Calculated properties

Q: What does HSE06 give for Ag on Cd's site next to a vacancy of Te in zinc-blende CdTe in F-43m?
A: The metastable acceptor level (0/-) above Ev is 0.85 eV and the metastable acceptor level (0/-) below Ec is 0.67 eV.

Task: estimate the r2SCAN result for a complex of a H interstitial defect and a missing Zn atom in InGaZnO4 in P2/m (ordered alloy structure) (remark: the host may rearrange around v_Zn–H_i(+1)).
Answer: metastable donor level (+/0) above Ev -0.51 eV

Task: estimate the HSE06 result for a complex of a F dopant on an O site and a C dopant on an O site in m-HfO2.
Answer: metastable transition level (4+/3+) above Ev 2.67 eV, metastable transition level (4+/3+) below Ec 3.01 eV, metastable triple donor level (3+/2+) above Ev 2.50 eV, metastable triple donor level (3+/2+) below Ec 3.19 eV, metastable double donor level (2+/+) above Ev 2.93 eV and metastable double donor level (2+/+) below Ec 2.76 eV

Q: What does HSE06 give for a complex of a C dopant on a N site and a B dopant on an Al site in wurtzite AlN?
A: The metastable double donor level (2+/+) above Ev is 1.15 eV, the metastable double donor level (2+/+) below Ec is 4.45 eV, the metastable donor level (+/0) above Ev is 1.11 eV and the metastable donor level (+/0) below Ec is 4.49 eV.